At the DFT (r2SCAN) level, wilkmanite (Ni3Se4) shows a shortest distance between two atoms of 2.381 Å.